DFT results

Calculations on FeO<sub>4</sub>Se in Cmcm, #63 with HSE yield a calculated energy gap of 2.63 eV. Calculations on Br<sub>6</sub>CdCs<sub>2</sub>Cu in I4/mmm, #139 with r2SCAN+U+rVV10 yield a hull distance of 23 meV/atom and a crystallographic density D<sub>x</sub> of 4.86 g/cc. With r²SCAN, we obtain for a neutral vacant iron site (Va<sub>Fe</sub>) in Cr<sub>2</sub>FeTe<sub>4</sub> in C2/m, #12 (Fe-rich limit) an energy of formation with atoms fixed at their unrelaxed positions of -0.54 eV and a Δμ<sub>tot</sub> of -3.6 μB. Calculations on Mo<sub>2</sub>Ti(10-11) in P-3m1, #164 with r²SCAN yield a surface energy of 2.76 J m-2. Calculations on mobile holes (h⁺) in FNaO<sub>4</sub>SZn in C2/c, #15 with r2SCAN+SOC yield a thermoelectric power (TEP) at 600 K with doping of 1e+18 per cubic centimetre of 820 uV/K, a thermoelectric power (TEP) at 600 K with doping of 1e+19 per cubic centimetre of 621 uV/K, a thermoelectric power (TEP) at 600 K with doping of 1e+20 per cubic centimetre of 423 uV/K and a thermoelectric power (TEP) at 600 K with doping of 1e+21 per cubic centimetre of 224 uV/K. Calculations on C<sub>12</sub>H<sub>24</sub>CoN<sub>18</sub>O<sub>10</sub> in P-1, #2 with r2SCAN+rVV10 yield a V/N of 9.6 Å3/atom. With r2SCAN+rVV10 with HSE06 band edges, we obtain for cubic TiW (100) [bcc (100)] deposited on trirutile ZnSb<sub>2</sub>O<sub>6</sub> (100) (remark: this method failed a lab check: a barrier's change between two metals on one substrate) an n-SBH of -0.394 eV and a p-SBH of 3.21 eV. Calculations on Au<sub>2</sub>F<sub>12</sub>Sr in P-4m2, #115 with r2SCAN+rVV10 (remark: has imaginary modes) yield a phonon ω<sub>min</sub> (imaginary modes negative) of -56 cm-1, a frequency of the highest phonon mode of 681 cm-1 and a highest longitudinal-optic mode frequency at the Brillouin zone centre of 681 cm-1. Calculations on Al<sub>2</sub>Au<sub>4</sub>Mg in P6<sub>3</sub>/mmc, #194 with r²SCAN yield a maximum ρλ over the transport axes of 17.9 ×10⁻¹⁶ Ω m². Calculations on TaW<sub>4</sub> in I4/m, #87 with r²SCAN yield an elastic constant C<sub>11</sub> of 482 GPa, an elastic constant C<sub>12</sub> of 211 GPa, an elastic constant C<sub>13</sub> of 193 GPa, an elastic constant C<sub>33</sub> of 505 GPa, an elastic constant C<sub>44</sub> of 126 GPa and an elastic constant C<sub>66</sub> of 144 GPa. With r²SCAN, we obtain for GeRuSc in P-62m, #189 an average net Bader charge per Sc atom of 1.58 e, an average net Bader charge per Ru atom of -0.81 e and an average net Bader charge per Ge atom of -0.77 e. Calculations on K2LiAgPbO4 in Cm with HLE16 yield a calculated E<sub>g</sub> (direct) of 1.032 eV.